- ThMn12-type LaFe12: DFT-HSE06 DOS within ~0.4 eV of EF 0.513 states/eV per atom, spin polarization P close to the Fermi level -54.96 %, largest single-site spin moment (m_max) 3.115 μ_B
- BaMoF6 [R-3], V substituting for Mo, 1 in 4: DFT-PBEsol DOS within ~0.4 eV of EF 0.519 states/eV per atom, spin polarization P close to the Fermi level 99.99 %, M_tot per cell 7 μ_B, largest single-site spin moment (m_max) 1.200 μ_B
- MgAg5Zn2 [I4/mcm], neutral antisite Ag on the Mg sublattice, 32-atom host supercell: DFT-PBEsol DOS within ~0.4 eV of EF 0.266 states/eV per atom
- Sc3Zr [P21/m]: TM (remark: doubtful: the average over energy may be far from the value at the Fermi level itself, and can even change the other way) DOS within ~0.4 eV of EF 1.517 states/eV per atom